tetragonal NbPt (P4/nmm, tetragonal), on the lattice of WPt / DFT (r2SCAN) / ab-plane electron-phonon resistivity at 300 K: 9.472 uOhm cm / phonon resistivity ρph parallel to c at T = 300 K: 16.63 uOhm cm / λ: 0.360 / electron mean free path (EMFP) at 300 K: 9.976 nm